Computed values

HfSnS2Se2 [C2/m] was studied in HSE06+D3(BJ), where its theoretical maximum gap around the Fermi energy equals 1.241 eV and its theoretical occupied-unoccupied gap equals 1.241 eV.
Within HSE06 with spin–orbit coupling, electron carriers in Sr4Bi2S [Cmce] is found to have a thermopower S with 1e+18 carriers/cm³ at 300 K of -205 μV K⁻¹ and a thermopower S with 1e+19 carriers/cm³ at 300 K of -71 μV K⁻¹.
Y4SnTe4 [C2/m] (+1.5% biaxial strain in the (100) plane) was studied in OFR2, where its theoretical E_gap equals 0.00 eV.
Within r²SCAN, Ca2PtPd [Fm-3m] is found to have a Poisson's ratio (Voigt–Reuss–Hill average) of 0.347, a polycrystalline longitudinal sound velocity of 3.712 km/s, a polycrystalline transverse sound velocity of 1.796 km/s and a Debye characteristic temperature from elastic data of 217.3 K.
Within r²SCAN, PrCuSn [P63/mmc] is found to have an EFG Vzz (Cu) of 5.85 ×10²¹ V/m², an EFG asymmetry parameter η at the Cu site of 0.00, a Cu quadrupolar coupling magnitude of 31.1 MHz, a frequency of the uppermost Cu NQR line of 15.6 MHz, an EFG Vzz (Sn) of -0.18 ×10²¹ V/m² and an EFG asymmetry parameter η at the Sn site of 0.00.
PtSi3As2 [P1] was studied in HSE06 with spin–orbit coupling, where its S_undoped(600 K) with DOS scattering equals -514 μV K⁻¹ and its S_undoped(900 K) with DOS scattering equals -354 μV K⁻¹.
Within r²SCAN, BaY4Zn5 [P4/mmm] is found to have an average interband ε₂ between 800 and 2500 nm of 24.
KYS2 [R-3m] was studied in r2SCAN+rVV10, where its bulk modulus B0 equals 49 GPa.
RhCu5 [R32] was studied in r2SCAN+SOC, where its heat of formation equals 0.03 eV atom⁻¹.
Within r²SCAN, Pt3V2Se8 [Pbam] is found to have a theoretical smallest direct band-gap energy Eg,dir of 0.58 eV and a theoretical SOC-corrected band gap of 0.46 eV.
BaZrN2(001) [P4/nmm] deposited on tin(IV) fluoride (001) [I4/mmm] was studied in r2SCAN+rVV10, where its work of separation per unit area equals 0.95 J/m2 and its shortest nearest-neighbor distance across the interface equals 2.79 angstrom.
Within r2SCAN+rVV10 with HSE06 band edges, a vacant Se site (Va_Se) in Ca2Bi2Se5 [P-3m1] (site 2d at 1/3 2/3 0.41, in the growth that favours it most) is found to have a defect formation energy of the +2 charge state for EF at the valence band edge of 0.01 eV, a defect formation energy of the 0 charge state for EF at the valence band edge of 1.43 eV, a defect formation energy of the -1 charge state for EF at the valence band edge of 2.83 eV and a defect formation energy of the -2 charge state for EF at the valence band edge of 4.11 eV.
Ca3SeF3 [R-3] was studied in r2SCAN shifted to the HSE06 gap, where its theoretical optical absorption onset relative to Eg equals 0.30 eV, its direct absorption onset at α = 10 μm⁻¹ equals 1.89 eV, its α_direct at λ = 589 nm equals 27 per μm and its ideal solar cell efficiency for a 0.5 μm thick absorber with direct absorption only equals 20.3 %.
Within r2SCAN+rVV10, Ca2BN [C2/m] is found to have a D(EF) of 0.29 per eV per atom.
K2MnV2O7 [P-421m] was studied in r2SCAN+U, where its average electron effective mass equals 15.00 m_0.
Within r²SCAN, SrIrAs [P213] is found to have a CIE L* of 76, a colour parameter a* of -7, a b* coordinate in CIELAB colour space of -1 and a CIELAB chroma of 7.
Fe2BC [Amm2] was studied in HSE, where its theoretical E_gap equals 0.00 eV.
C15H14BrNO [P-1] was studied in r2SCAN+rVV10, where its electron effective mass at 16° from the normal to the bc plane equals 2.3 m_0, its electron m* at 8° relative to the c axis equals 9.0 m_0 and its electron effective mass at 16° from the normal to the ac plane equals 14 m_0.
Within GGA-PBEsol, FeRh2Ga [P4/mmm] is found to have a min. optical phonon freq. at Γ (imag. as negative) of 137.4 cm⁻¹.
InSnBr4Cl [C2/m] was studied in r2SCAN+rVV10, where its distance between the nearest indium and bromine atoms equals 2.50 angstrom and its distance between the nearest tin and chlorine atoms equals 2.59 angstrom.
Within r²SCAN, Sc2AuZn3 [Fmmm] is found to have a bulk modulus B0 of 96 GPa.
YRu2Si2 [I4/mmm] was studied in r²SCAN, where its theoretical E_gap equals 0.00 eV.
Within r2SCAN+rVV10 shifted to the HSE06 gap, SrHgTc2O8 [P-3m1] is found to have a theoretical optical absorption onset relative to Eg of 0.00 eV, a direct absorption onset at α = 10 μm⁻¹ of 2.75 eV, an α_direct at λ = 589 nm of 0.00 per μm and an ideal solar cell efficiency for a 0.5 μm thick absorber with direct absorption only of 12.8 %.
Within r²SCAN, Ca2CoPtN [P4/mmm] (remark: metallic, and in good metals electrons carry most of the heat) is found to have a Pugh ratio (K/G) of 1.86, a longitudinal wave velocity of 4.86 km/s, a transverse speed of sound of 2.72 km/s, a vm of 3.03 km/s, a Debye temp. of 347 K and a minimum lattice thermal conductivity κ_min of 0.85 W/(m K).